Calculated properties

Calculations on Na2ZnSn2S6 (Fdd2, no. 43) with LDA yield a unit cell volume (88 atoms) of 2096 Å³.
Calculations on TaNi3 (Pmmn, no. 59) with r2SCAN yield a volume of the unit cell of 95.91 Å³, a number of atoms in the cell of 8 and a volume per atom of 11.99 Å³.
With r²SCAN+rVV10, we obtain for BiInSn2Se5 (Cmc21) a volume of the conventional unit cell (36 atoms) of 1005 Å³.
With MACE-MPA-0 (machine-learned potential), we obtain for MgIn2SeSTe2 (P1, no. 1) a volume of the unit cell of 229.0 Å³ and a number of formula units Z of 1.
With r2SCAN, we obtain for V3Zn2N (P4132) a volume of the unit cell of 277.3 Å³ and a number of formula units Z of 4.
With r²SCAN+U, we obtain for ZnCoMnF6 (P-31c, no. 163) a unit cell volume (Z = 2) of 216.0 Å³.
Calculations on TaNb2C2 (R-3m) with r²SCAN+SOC yield a unit cell volume (hexagonal axes) of 193.3 Å³ and a number of formula units Z of 3.
Calculations on K3Hg2SbO6 (C2/m) with r2SCAN yield a unit cell volume (24 atoms) of 381.4 Å³ and a volume per atom of 15.89 Å³.
Calculations on ZrVRu2 (P4/mmm) with HSE06 yield a volume of the conventional unit cell of 61.82 Å³, a number of atoms in the cell of 4 and a volume per atom of 15.45 Å³.
Calculations on Sc2NH2 (P-3m1, no. 164) with r2SCAN yield a unit cell volume of 49.10 Å³ and a number of formula units Z of 1.
Calculations on WBe2C2 (P63/mmc) with r²SCAN+rVV10 yield a volume of the unit cell of 161.4 Å³, a number of atoms in the cell of 20 and a volume per atom of 8.070 Å³.
Calculations on LaAgPt2Al2 (Cccm) with r²SCAN-L yield a cell volume of 455.8 Å³ and a number of atoms in the cell of 24.
With r²SCAN+rVV10, we obtain for KRhTe2 (R-3m, no. 166) a conventional cell volume (hexagonal axes) of 331.9 Å³ and a number of formula units Z of 3.
Calculations on ordered CuZn2AlTe0.125S3.875 (Cm, no. 8) with B3LYP yield a cell volume (128 atoms) of 2605 Å³.
With PBE, we obtain for marcasite iron(II) disulfide a unit-cell volume of 81.38 Å³ and a number of atoms in the cell of 6.
With PET-OMAD-S (machine-learned potential), we obtain for Hg2Mg2SSe3 (Cm) a unit cell volume of 424.9 Å³ and a number of formula units Z of 2.
Calculations on spinel MnFe2O4 (Fd-3m) with rev-vdW-DF2 yield a unit cell volume (56 atoms) of 590.2 Å³.
Calculations on ScHfC2 (P6_3/mmc, no. 194) with OFR2 yield a unit cell volume of 99.99 Å³, a number of atoms in the cell of 8 and a volume per atom of 12.50 Å³.
With r2SCAN, we obtain for LiCa2Pt2 (Immm, no. 71) a unit cell volume of 207.5 Å³ and a number of atoms in the cell of 10.
Calculations on CaNdAlO4 (Cmmm) with r2SCAN yield a cell volume V (Z = 4) of 329.0 Å³.
Calculations on HfAuZn2 (Immm, no. 71) with PET-OMat-S (machine-learned potential) yield a unit cell volume (Z = 2) of 133.6 Å³.
Calculations on RuIr5 (Cmmm) with HSE06 yield a cell volume V of 166.1 Å³ and a number of atoms in the cell of 12.
With AM05, we obtain for cubic cadmium indium sulfide a cell volume V of 1284 Å³ and a number of atoms in the cell of 56.
Calculations on TiAl3-type Pd3In (I4/mmm) with PET-OMat-S (machine-learned potential) yield a conventional cell volume (Z = 2) of 131.6 Å³.
Calculations on TaVSn2 (I4mm, no. 107) with LDA yield a volume of the conventional unit cell of 159.4 Å³ and a number of atoms in the cell of 8.
Calculations on TiTaSi2 (P4/mmm) with MACE-MPA-0 (machine-learned potential) yield a unit cell volume (4 atoms) of 59.22 Å³.
With r²SCAN+U, we obtain for Ra2YWO6 (R-3m, no. 166) a cell volume (hexagonal axes) of 461.1 Å³ and a number of formula units Z of 3.
With r2SCAN, we obtain for Mg2ScCr3Se8 (R-3m, no. 166) a unit cell volume (hexagonal axes, 42 atoms) of 954.7 Å³.
With r²SCAN+rVV10, we obtain for VNi3P3 (Pnma, no. 62) a unit cell volume of 339.6 Å³ and a number of formula units Z of 4.
Calculations on Be4PoTe3 (P-43m, no. 215) with r²SCAN+rVV10 yield a unit-cell volume (8 atoms) of 184.2 Å³.
With r²SCAN+rVV10, we obtain for Ba2ReO5(CN) (P4mm, no. 99) a unit cell volume of 168.8 Å³ and a number of formula units Z of 1.
Calculations on ordered Hf2.5Zr1.5CN3 (Pm, no. 6) with PET-OMAD-S (machine-learned potential) yield a cell volume (16 atoms) of 188.0 Å³.